DFT (r2SCAN) run on Al1 La3 Rh1 in C2/m, monoclinic finished: NN Al–Al separation = 2.66 Å, nearest-neighbour bond length d(La–Rh) = 2.74 Å
r2SCAN+rVV10 run on Br4 Cs2 Np1 O2 in C2/m, monoclinic finished: nearest-neighbour bond length d(Np–O) = 1.76 Å, nearest-neighbour bond length d(Np–Br) = 2.80 Å, nearest-neighbour bond length d(Cs–O) = 3.27 Å
r2SCAN+rVV10 run on RbK2AlAs2 in Ibam finished: nearest-neighbour bond length d(Al–As) = 2.54 Å, nearest-neighbour bond length d(K–As) = 3.24 Å, NN Rb–Rb separation = 3.32 Å
r2SCAN+rVV10 run on C₂₀H₂₄CuN₁₈O₈ in P-1, triclinic finished: nearest-neighbour bond length d(O–H) = 0.97 Å, nearest-neighbour bond length d(C–H) = 1.08 Å, nearest-neighbour bond length d(O–N) = 1.25 Å, NN N–N separation = 1.28 Å, nearest-neighbour bond length d(C–N) = 1.32 Å, NN C–C separation = 1.39 Å
r2SCAN+rVV10 run on Cl4 Ta1 in C2/m, monoclinic finished: nearest-neighbour bond length d(Ta–Cl) = 2.30 Å
DFT (r2SCAN) run on Ge3 P1 Zr5 in P6₃/mcm, hexagonal finished: nearest-neighbour bond length d(Zr–P) = 2.58 Å, nearest-neighbour bond length d(Zr–Ge) = 2.81 Å, NN Zr–Zr separation = 2.89 Å
DFT (r2SCAN) run on Ir2 Mg1 Sc8 in C2/m, monoclinic finished: nearest-neighbour bond length d(Sc–Ir) = 2.66 Å, nearest-neighbour bond length d(Sc–Mg) = 3.02 Å
r2SCAN+rVV10 run on C6H13N15O5 in P-1 finished: nearest-neighbour bond length d(H–O) = 0.97 Å, nearest-neighbour bond length d(H–N) = 1.01 Å, nearest-neighbour bond length d(C–H) = 1.09 Å, nearest-neighbour bond length d(O–N) = 1.24 Å, nearest-neighbour bond length d(C–N) = 1.31 Å, NN N–N separation = 1.31 Å
DFT (r2SCAN) run on Hg3 La4 Ni2 in P2/m, monoclinic finished: NN Ni–Ni separation = 2.46 Å, nearest-neighbour bond length d(La–Ni) = 2.82 Å, nearest-neighbour bond length d(Ni–Hg) = 3.01 Å, NN Hg–Hg separation = 3.10 Å
DFT (r2SCAN) run on Y2Cu3Zn5 in P-4m2 finished: nearest-neighbour bond length d(Cu–Zn) = 2.39 Å, NN Cu–Cu separation = 2.44 Å, NN Zn–Zn separation = 2.52 Å, nearest-neighbour bond length d(Y–Cu) = 3.03 Å
DFT (r2SCAN) run on La4 N1 Pd1 in C2/c, monoclinic finished: nearest-neighbour bond length d(La–N) = 2.50 Å, nearest-neighbour bond length d(La–Pd) = 2.89 Å
DFT (r2SCAN) run on Al1 Ir4 Mn3 in Pmmm, orthorhombic finished: nearest-neighbour bond length d(Ir–Al) = 2.57 Å, nearest-neighbour bond length d(Mn–Ir) = 2.61 Å